Calculated properties

Fe5Mn6Ge in Immm; GGA-PBEsol (remark: doubtful); unit cell volume (Z = 2): 254.4 Å³
NaFeO6I in P312; GGA-PBEsol; cell volume V: 112.5 Å³; number of atoms in the cell: 9; volume per atom: 12.50 Å³
Li2BaGeS4 in I-42m; r2SCAN+rVV10; unit cell volume (Z = 2): 356.0 Å³
ordered Hf0.25Zr0.75S2 in C222; GGA-PBE; unit cell volume: 577.8 Å³; number of atoms in the cell: 24; volume per atom: 24.08 Å³
Ti3V3Al2C4 in P-3m1; HSE; unit cell volume: 138.7 Å³; number of atoms in the cell: 12
Ti-Ag-Au compound Ti4AgAu in P4/mmm; r²SCAN; cell volume: 102.2 Å³; number of atoms in the cell: 6; volume per atom: 17.03 Å³
LaThN2Br in P3m1; r2SCAN+rVV10; cell volume: 108.6 Å³; number of atoms in the cell: 5
GaBP2 in R3m; PBE+D3(BJ); unit-cell volume (hexagonal axes): 187.5 Å³; number of formula units Z: 3
Mo-Rh-Al compound MoRh3Al2 in P4/mmm; DFT-LDA; cell volume V (Z = 1): 79.58 Å³; volume per atom: 13.26 Å³
CaMg5Ni2O8 (calcium magnesium nickel oxide) in I4/mmm; r2SCAN+U+rVV10; unit cell volume: 312.0 Å³; number of formula units Z: 2
Ba-Pt-Pd compound Ba3PtPd8 in R-3m; GGA-PBEsol; volume of the conventional unit cell (hexagonal axes): 706.3 Å³; number of atoms in the cell: 36; volume per atom: 19.62 Å³
HfGeO4 in Cmmm; SevenNet-0 (machine-learned potential); volume of the unit cell: 134.4 Å³; number of atoms in the cell: 12
W2N (tungsten nitride) in P-31m; GGA-PBEsol; unit cell volume (Z = 3): 109.1 Å³
LiTlSSe in Cc; r²SCAN; conventional cell volume (16 atoms): 407.9 Å³
CaCoCu4O6 (calcium cobalt copper oxide) in Pmm2; GGA-PBEsol; volume of the unit cell (Z = 1): 128.9 Å³
GaAlAsSb in P3m1; PET-MAD-S 1.6+D3(BJ) (machine-learned potential); cell volume V: 101.8 Å³; number of formula units Z: 1